Calculated properties

When a $\mathrm{V_{Ti}}$ center in rutile TiO$_{2}$ is calculated with HSE06, the (+1/-4) charge transition level above the VBM is 1.14 eV and the (+1/-4) charge transition level below the CBM is 2.26 eV.
We ran r2SCAN+rVV10 on Bi$_{2}$Sn$_{2}$Sr [P2$_{1}$/m, no. 11] and found that its centroid of the occupied Bi 6p PDOS (E$_{F}$ = 0) is -2.45 eV.
We ran r2SCAN on Zn$_{2}$BiNa$_{3}$O$_{6}$ [C2/m, no. 12] and found that its ΔE$_{f}$ is -1.57 eV per atom.
We ran r2SCAN+rVV10 on the (100) surface of Tl6SCl4 [P4/mnc] (ending in Tl (out of TlCl2) over 2 Cl (out of TlCl2) and Tl, from the bulk band edges) and found that its surface electron affinity (EA) is 2.93 eV.
When 1T-HfS2 [P-3m1] (at 3 GPa) is calculated with r2SCAN+D3(BJ), the mean atomic volume is 20.7 A^3/atom.
When PtPd$_{6}$Mg$_{2}$ [P4$_{2}$/mnm, no. 136] is calculated with r2SCAN, the bulk modulus B is 156 GPa.
When antiperovskite InPr3N is calculated with r2SCAN, the bulk modulus B is 78 GPa.
When Sr6TeSe5 [C2/m] (at 600 K) is calculated with r2SCAN+rVV10, the median phonon MFP for thermal transport is 17 nm, the median v$_{g}$ (heat carriers) is 2.1 km s⁻¹ and the thermal-conductivity-weighted median phonon lifetime is 7.8 ps.
We ran MACE-MPA-0 (machine-learned potential) on In$_{4}$HgAs$_{4}$S [R3m, no. 160] and found that its second-order elastic constant C$_{44}$ is 16.84 GPa, its Poisson's ratio (Voigt–Reuss–Hill average) is 0.333, its isotropic aggregate V$_{P}$ is 3.686 km s⁻¹, its transverse sound velocity v$_{t}$ of the polycrystalline aggregate is 1.843 km s⁻¹ and its θ$_{D}$ from the mean sound velocity is 199.4 K.
When Ga$_{2}$CoSe$_{4}$ [I-4, no. 82] is calculated with r2SCAN and PBEsol+U, the 11 component of the elastic stiffness tensor in Voigt notation is 63.9 GPa, the 12 component of the elastic stiffness tensor in Voigt notation is 31.7 GPa, the 13 component of the elastic stiffness tensor in Voigt notation is 33.6 GPa, the 33 component of the elastic stiffness tensor in Voigt notation is 69.4 GPa, the 44 component of the elastic stiffness tensor in Voigt notation is 36.6 GPa and the 66 component of the elastic stiffness tensor in Voigt notation is 37.5 GPa.
We ran r2SCAN + spin-orbit coupling on TaMn3Ni12 [P4/mmm] and found that its spin magnetization is 1.04 T.
When InYS$_{3}$ [Cmc2$_{1}$, no. 36] is calculated with PET-OMAD-S+D3(BJ) (machine-learned potential) (remark: without LO-TO splitting), the highest Γ-point phonon frequency is 360 cm^-1.
We ran r2SCAN on PtGeS [Pca21] and found that its average Bader volume per Pt atom is 19.3 Å3, its average Bader volume per Ge atom is 13.9 Å3 and its average Bader volume per S atom is 18.1 Å3.
When Co$_{4}$Mn$_{3}$Si [I4/mmm, no. 139] is calculated with r2SCAN, the maximum on-site magnetic moment is 3.13 μ_B, the saturation magnetisation μ_0M_s is 1.70 T, the abs(P(E$_{F}$)) is 100 % and the min(E$_{non}$-FM) − E$_{FM}$ is 107 meV per magnetic atom.
When AuPd$_{4}$Nb [C2/m, no. 12] is calculated with r2SCAN, the density of electronic states at ε$_{F}$ is 0.77 per eV per atom.
When amorphous Si$_{0.75}$Ca$_{0.25}$O$_{x}$N$_{y}$ (N/(N+O) = 0.18) is calculated with r2SCAN+rVV10 (remark: a learned potential made the glass), the electronic contribution to the dielectric constant is 2.71 and the static dielectric constant (electronic + ionic) is 7.85.
We ran r2SCAN on substitutional P on the Si site at the type-B NiSi$_{2}$/Si(111) interface (0.49·10¹⁴ at./cm²) (remark: an idealized interface; this method failed its lab check) and found that its E$_{seg}$ (from bulk Si) is -0.45 eV, its segregation energy from bulk NiSi$_{2}$ is -1.04 eV and its electron Schottky barrier height shift, doped minus undoped is -0.13 eV.
We ran r2SCAN on the (211) surface of CuCr2O4 [I41/amd] (remark: may be polar) and found that its surface energy σ is 1.58 J m-2.
When Cr$_{6}$BaS$_{8}$ [R-3, no. 148] is calculated with r2SCAN, the electric field gradient V$_{zz}$ at Ba is -8.44 ×10²¹ V/m², the Ba-site field-gradient asymmetry parameter is 0.23, the abs(C$_{Q}$) for Ba is 48.1 MHz, the highest ν$_{NQR}$(Ba) is 24.3 MHz, the electric field gradient V$_{zz}$ at Cr is -1.89 ×10²¹ V/m² and the Cr-site field-gradient asymmetry parameter is 0.77.
When KCaI2Br [P1] (+1% biaxial strain in the (001) plane) is calculated with r2SCAN, the min. optical phonon freq. at Γ (imag. as negative) is 33.16 cm^-1, the direction-averaged optical dielectric constant is 2.877 and the long-wavelength index of refraction (isotropic average) is 1.696.
When Fd-3m YPt2(100) on I-42d MgSiAs2(101) is calculated with r2SCAN+rVV10, the minimum atom–atom distance between film and substrate is 2.43 Å and the interfacial dipole is -0.0896 eV.
When a monoclinic ZrO$_{2}$(110)/tetragonal HfSiO$_{4}$(110) stack is calculated with r2SCAN+rVV10, the separation work is 1.27 J m-2, the minimum atom–atom distance between film and substrate is 1.98 Å and the interfacial dipole is -1.61 eV.
When L21 InCu$_{2}$Ho is calculated with isotropic Eliashberg theory in r2SCAN, the superconducting critical temperature T$_{c}$ from the isotropic Eliashberg equations is 0.0 K.
We ran revPBE0 on GaN [P4$_{2}$/mnm, no. 136] and found that its calculated band gap E$_{g}$ is 3.92 eV. In the lab, GaN (wurtzite, P63mc) shows a band gap of 3.44 eV (300 K).